Q: What does HSE06 give for ordered AgBr<sub>0.2</sub>I<sub>0.8</sub> in I4/mmm (-2% biaxial strain in the (110) plane)?
A: The calculated direct band gap is 3.159 eV.

Task: estimate the r2SCAN with spin–orbit coupling result for hole transport in NaBaP in P-62m.
Answer: S (600 K, doping 1e+18 cm⁻³) 533 μV/K, S (600 K, doping 1e+19 cm⁻³) 339 μV/K, S (600 K, doping 1e+20 cm⁻³) 174 μV/K and S (600 K, doping 1e+21 cm⁻³) 108 μV/K

Task: estimate the r2SCAN+rVV10 with HSE06 band edges result for Mg on Al's site in LiAlTe2 in I-42d (remark: further charges may be stable).
Answer: no. of unpaired e⁻ (charge 0) 1 and no. of unpaired e⁻ (charge -1) 0.00

Task: estimate the r2SCAN+U result for V(CO<sub>3</sub>)<sub>2</sub> in I-42d.
Answer: density of states effective mass for electrons 1.2 m_e, effective conduction band density of states (300 K) 3.3e+19 cm^-3, CB1–CB2 separation within the CBM spin channel 0.41 eV, hole eff. mass 19 m_e, m<sub>h</sub>* (DOS) 16 m_e and effective density of states in the valence band at 300 K 1.5e+21 cm^-3